DFT results

F$_{6}$NiRh in R-3, #148, -2.4% biaxial strain in the (0001) plane by r²SCAN -> net magnetic moment μ 0.38 Bohr magnetons per atom
C$_{4}$F$_{6}$Hg in P-1, #2 by rev-vdW-DF2 -> net magnetic moment μ 0.00 Bohr magnetons per atom
CeGaPd in Pnma, #62 by r²SCAN -> net magnetic moment μ 0.36 Bohr magnetons per atom
Ti3Cu3N in Fd-3m by r²SCAN -> net magnetic moment μ 0.09 Bohr magnetons per atom
MnN$_{2}$Rb in Cmce, #64 by r²SCAN -> net magnetic moment μ 0.00 Bohr magnetons per atom
AmO$_{6}$Ra$_{2}$U in C2/m, #12 by r2SCAN+U -> net magnetic moment μ 0.00 Bohr magnetons per atom
Co$_{2}$GaMn in P4/mmm, #123, P4/mmm order with 67% unlike pairs by SOGGA (remark: doubtful: the result may owe much to the strain of another method's geometry) -> net magnetic moment μ 1.03 Bohr magnetons per atom; vs experiment: Co2GaMn (cubic Heusler, Fm-3m): saturation moment per atom = 1.01 μB
CoNi$_{4}$Sc$_{5}$ in P4/mmm, #123 by r²SCAN -> net magnetic moment μ 0.00 Bohr magnetons per atom
CoNiRh in P2$_{1}$/m, #11 by r²SCAN -> net magnetic moment μ 1.22 Bohr magnetons per atom
h-AsRuZr by r²SCAN -> net magnetic moment μ 0.00 Bohr magnetons per atom
Zn5Si3P6Te2 in I-43m by r2SCANh -> net magnetic moment μ 0.00 Bohr magnetons per atom
Fe$_{2}$Pd$_{7}$ in Fmmm, #69 by rVV10 -> net magnetic moment μ 0.96 Bohr magnetons per atom
Mo$_{2}$SeTe$_{3}$ in R3m, #160 by r2SCAN+rVV10 -> net magnetic moment μ 0.00 Bohr magnetons per atom
AgCrO$_{4}$ in P2$_{1}$/c, #14 by r2SCAN+rVV10 -> net magnetic moment μ 0.00 Bohr magnetons per atom
GaO$_{6}$Ti$_{3}$ in Pm, #6 by r2SCAN+U -> net magnetic moment μ 0.00 Bohr magnetons per atom
GaLiMn$_{2}$Pt$_{2}$ in Pmmm, #47 by r²SCAN -> net magnetic moment μ 0.00 Bohr magnetons per atom